Calculated properties

PET-OMAD-S (machine-learned potential) predicts that La4P3Se (space group Pm-3m) has a heat of formation of -1.58 eV/atom.
r²SCAN+D4 gives W2O4NCl (space group Pm) a heat of formation of -1.72 eV/atom.
vdW-DF-cx gives mitrofanovite Pt3Te4 (space group R-3m) a heat of formation of -0.35 eV/atom.
PBE predicts that Sc2PdPb (space group Fm-3m) has a heat of formation of -0.58 eV/atom.